{"formula": "tetragonal SrCuNb2O6F", "sg": "I-4m2", "xc": "r2SCAN+SOC", "remark": "The undoped crystal's own electrons and holes change the coefficient by 10 μV/K or more up to 10²⁰ per cm³ at 300 K, up to 10²¹ at 600 K and up to 10²¹ at 900 K, and the second set's often at heavier doping and lower temperature too. Those values, of which some even have their sign reversed, hang on the gap, and on giving electrons and holes the same relaxation time. r2SCAN usually makes a gap too narrow. HSE06 gives these bands a gap of 1.28 eV; The holes are so heavy that they may hop rather than move in bands, which the calculation assumes", "intrinsic S at T = 300 K (DOS scattering model) [μV/K]": -330, "intrinsic S at T = 600 K (DOS scattering model) [μV/K]": -216, "intrinsic S at T = 900 K (DOS scattering model) [μV/K]": -174}
{"formula": "CuAu-ordered In0.5Al0.5As", "sg": "P-4m2", "xc": "HSE06+SOC", "intrinsic S at T = 900 K (DOS scattering model) [μV/K]": -798}
{"formula": "tetragonal AgHg2BSe4", "sg": "I-4", "xc": "r2SCAN+SOC", "remark": "The undoped crystal's own electrons and holes change the coefficient by 10 μV/K or more up to 10¹⁸ per cm³ at 300 K, up to 10¹⁹ at 600 K and up to 10²⁰ at 900 K, and the second set's often at heavier doping and lower temperature too. Those values, of which some even have their sign reversed, hang on the gap, and on giving electrons and holes the same relaxation time. r2SCAN usually makes a gap too narrow. HSE06 gives these bands a gap of 0.59 eV", "intrinsic S at T = 300 K (DOS scattering model) [μV/K]": -124, "intrinsic S at T = 600 K (DOS scattering model) [μV/K]": -63, "intrinsic S at T = 900 K (DOS scattering model) [μV/K]": -44}
{"formula": "orthorhombic ordered GeSe0.5S0.5", "sg": "Pmc21", "xc": "HSE06+SOC", "intrinsic S at T = 900 K (DOS scattering model) [μV/K]": -257}
{"formula": "CaCd2As2", "sg": "P-3m1", "xc": "HSE06+SOC", "intrinsic S at T = 600 K (DOS scattering model) [μV/K]": -731, "intrinsic S at T = 900 K (DOS scattering model) [μV/K]": -486}
{"formula": "6R-CaSi2", "sg": "R-3m", "xc": "r2SCAN+SOC", "remark": "The undoped crystal's own electrons and holes change the coefficient by 10 μV/K or more up to 10²¹ per cm³ at 300 K, up to 10²¹ at 600 K and up to 10²¹ at 900 K, and the second set's often at heavier doping and lower temperature too. Those values, of which some even have their sign reversed, hang on the overlap, and on giving electrons and holes the same relaxation time. r2SCAN can close a real gap. HSE06 gives these bands no gap", "intrinsic S at T = 300 K (DOS scattering model) [μV/K]": -11, "intrinsic S at T = 600 K (DOS scattering model) [μV/K]": -18, "intrinsic S at T = 900 K (DOS scattering model) [μV/K]": -16}
{"formula": "Cd2P3Cl", "sg": "C2/c", "xc": "r2SCAN+SOC", "intrinsic S at T = 900 K (DOS scattering model) [μV/K]": -595}
{"formula": "BaYAuTe2Se", "sg": "Cmcm", "xc": "r2SCAN+SOC", "remark": "The undoped crystal's own electrons and holes change the coefficient by 10 μV/K or more up to 10¹⁸ per cm³ at 900 K, and the second set's often at heavier doping and lower temperature too. Those values hang on the gap, and on giving electrons and holes the same relaxation time. r2SCAN usually makes a gap too narrow. HSE06 gives these bands a gap of 1.18 eV", "intrinsic S at T = 600 K (DOS scattering model) [μV/K]": 434, "intrinsic S at T = 900 K (DOS scattering model) [μV/K]": 247}
{"formula": "YCuSnSeS2", "sg": "Cmcm", "xc": "r2SCAN+SOC", "remark": "The undoped crystal's own electrons and holes change the coefficient by 10 μV/K or more up to 10¹⁸ per cm³ at 900 K, and the second set's often at heavier doping and lower temperature too. Those values hang on the gap, and on giving electrons and holes the same relaxation time. r2SCAN usually makes a gap too narrow", "intrinsic S at T = 600 K (DOS scattering model) [μV/K]": -717, "intrinsic S at T = 900 K (DOS scattering model) [μV/K]": -509}
{"formula": "tetragonal K5Te3", "sg": "I4/m", "xc": "r2SCAN+SOC", "remark": "The undoped crystal's own electrons and holes change the coefficient by 10 μV/K or more up to 10¹⁹ per cm³ at 300 K, up to 10²¹ at 600 K and up to 10²¹ at 900 K, and the second set's often at heavier doping and lower temperature too. Those values, of which some even have their sign reversed, hang on the gap, and on giving electrons and holes the same relaxation time. r2SCAN usually makes a gap too narrow. HSE06 gives these bands a gap of 0.75 eV; The holes are so heavy that they may hop rather than move in bands, which the calculation assumes", "intrinsic S at T = 300 K (DOS scattering model) [μV/K]": -650, "intrinsic S at T = 600 K (DOS scattering model) [μV/K]": -358, "intrinsic S at T = 900 K (DOS scattering model) [μV/K]": -256}
{"formula": "tetragonal NbSiSb", "sg": "P4/nmm", "xc": "r2SCAN+SOC", "remark": "The undoped crystal's own electrons and holes change the coefficient by 10 μV/K or more up to 10²¹ per cm³ at 300 K, up to 10²¹ at 600 K and up to 10²¹ at 900 K, and the second set's often at heavier doping and lower temperature too. Those values, of which some even have their sign reversed, hang on the overlap, and on giving electrons and holes the same relaxation time. HSE06 gives these bands no gap", "intrinsic S at T = 300 K (DOS scattering model) [μV/K]": -13, "intrinsic S at T = 600 K (DOS scattering model) [μV/K]": -16, "intrinsic S at T = 900 K (DOS scattering model) [μV/K]": -14}
{"formula": "cubic ZnO (zinc monoxide)", "sg": "F-43m", "xc": "r2SCAN+SOC", "remark": "The undoped crystal's own electrons and holes change the coefficient by 10 μV/K or more up to 10¹⁸ per cm³ at 900 K, and the second set's often at heavier doping and lower temperature too. Those values hang on the gap, and on giving electrons and holes the same relaxation time. r2SCAN usually makes a gap too narrow. HSE06 gives these bands a gap of 2.39 eV", "intrinsic S at T = 600 K (DOS scattering model) [μV/K]": -895, "intrinsic S at T = 900 K (DOS scattering model) [μV/K]": -582}
{"formula": "BaCdGe", "sg": "P63/mmc", "xc": "r2SCAN+SOC", "remark": "The undoped crystal's own electrons and holes change the coefficient by 10 μV/K or more up to 10²⁰ per cm³ at 300 K, up to 10²⁰ at 600 K and up to 10²⁰ at 900 K, and the second set's often at heavier doping and lower temperature too. Those values, of which some even have their sign reversed, hang on the overlap, and on giving electrons and holes the same relaxation time. r2SCAN can close a real gap. HSE06 gives these bands no gap", "intrinsic S at T = 300 K (DOS scattering model) [μV/K]": 51, "intrinsic S at T = 600 K (DOS scattering model) [μV/K]": 69, "intrinsic S at T = 900 K (DOS scattering model) [μV/K]": 61}
{"formula": "hexagonal Mg2PtSi", "sg": "P63/mmc", "xc": "r2SCAN+SOC", "remark": "The undoped crystal's own electrons and holes change the coefficient by 10 μV/K or more up to 10²¹ per cm³ at 300 K, up to 10²¹ at 600 K and up to 10²¹ at 900 K, and the second set's often at heavier doping and lower temperature too. Those values hang on the overlap, and on giving electrons and holes the same relaxation time", "intrinsic S at T = 300 K (DOS scattering model) [μV/K]": 11, "intrinsic S at T = 600 K (DOS scattering model) [μV/K]": 23, "intrinsic S at T = 900 K (DOS scattering model) [μV/K]": 31}
{"formula": "tetragonal MgHgSi2As4", "sg": "I-4", "xc": "HSE06+SOC", "intrinsic S at T = 900 K (DOS scattering model) [μV/K]": -798}
{"formula": "Zn4In2O7", "sg": "P63/mmc", "xc": "r2SCAN+SOC", "remark": "The undoped crystal's own electrons and holes change the coefficient by 10 μV/K or more up to 10¹⁸ per cm³ at 900 K, and the second set's often at heavier doping and lower temperature too. Those values hang on the gap, and on giving electrons and holes the same relaxation time. r2SCAN usually makes a gap too narrow", "intrinsic S at T = 600 K (DOS scattering model) [μV/K]": -896, "intrinsic S at T = 900 K (DOS scattering model) [μV/K]": -561}
{"formula": "monoclinic BiInTe3", "sg": "P21/m", "xc": "HSE06+SOC", "intrinsic S at T = 300 K (DOS scattering model) [μV/K]": -323, "intrinsic S at T = 600 K (DOS scattering model) [μV/K]": -226, "intrinsic S at T = 900 K (DOS scattering model) [μV/K]": -173}
{"formula": "trigonal SnAs4Se7", "sg": "P-3m1", "xc": "r2SCAN+SOC", "remark": "The undoped crystal's own electrons and holes change the coefficient by 10 μV/K or more up to 10¹⁸ per cm³ at 300 K, up to 10¹⁹ at 600 K and up to 10²⁰ at 900 K, and the second set's often at heavier doping and lower temperature too. Those values, of which some even have their sign reversed, hang on the gap, and on giving electrons and holes the same relaxation time. r2SCAN usually makes a gap too narrow. HSE06 gives these bands a gap of 0.42 eV", "intrinsic S at T = 300 K (DOS scattering model) [μV/K]": -491, "intrinsic S at T = 600 K (DOS scattering model) [μV/K]": -243, "intrinsic S at T = 900 K (DOS scattering model) [μV/K]": -157}
{"formula": "monoclinic PtSnS4", "sg": "C2/m", "xc": "r2SCAN+SOC", "intrinsic S at T = 900 K (DOS scattering model) [μV/K]": 340}
{"formula": "orthorhombic AuInSnSe3", "sg": "Cmcm", "xc": "HSE06+SOC", "intrinsic S at T = 300 K (DOS scattering model) [μV/K]": 349, "intrinsic S at T = 600 K (DOS scattering model) [μV/K]": 190, "intrinsic S at T = 900 K (DOS scattering model) [μV/K]": 160}
{"formula": "orthorhombic Ba2SrBi2", "sg": "Cmc21", "xc": "r2SCAN+SOC", "remark": "The undoped crystal's own electrons and holes change the coefficient by 10 μV/K or more up to 10¹⁹ per cm³ at 900 K, and the second set's often at heavier doping and lower temperature too. Those values hang on the gap, and on giving electrons and holes the same relaxation time. r2SCAN usually makes a gap too narrow. HSE06 gives these bands a gap of 0.88 eV", "intrinsic S at T = 600 K (DOS scattering model) [μV/K]": -548, "intrinsic S at T = 900 K (DOS scattering model) [μV/K]": -398}
{"formula": "monoclinic Ag3P11", "sg": "Cm", "xc": "r2SCAN+SOC", "remark": "The undoped crystal's own electrons and holes change the coefficient by 10 μV/K or more up to 10¹⁸ per cm³ at 900 K, and the second set's often at heavier doping and lower temperature too. Those values hang on the gap, and on giving electrons and holes the same relaxation time. r2SCAN usually makes a gap too narrow. HSE06 gives these bands a gap of 1.44 eV", "intrinsic S at T = 600 K (DOS scattering model) [μV/K]": 741, "intrinsic S at T = 900 K (DOS scattering model) [μV/K]": 496}
{"formula": "orthorhombic Sr4N2S", "sg": "Cmcm", "xc": "r2SCAN+SOC", "remark": "The undoped crystal's own electrons and holes change the coefficient by 10 μV/K or more up to 10¹⁹ per cm³ at 900 K, and the second set's often at heavier doping and lower temperature too. Those values, of which some even have their sign reversed, hang on the gap, and on giving electrons and holes the same relaxation time. r2SCAN usually makes a gap too narrow. HSE06 gives these bands a gap of 1.32 eV", "intrinsic S at T = 600 K (DOS scattering model) [μV/K]": -719, "intrinsic S at T = 900 K (DOS scattering model) [μV/K]": -475}
{"formula": "1T-titanium(IV) selenide", "sg": "P-3m1", "xc": "HSE06+SOC", "intrinsic S at T = 300 K (DOS scattering model) [μV/K]": 83, "intrinsic S at T = 600 K (DOS scattering model) [μV/K]": 74, "intrinsic S at T = 900 K (DOS scattering model) [μV/K]": 59}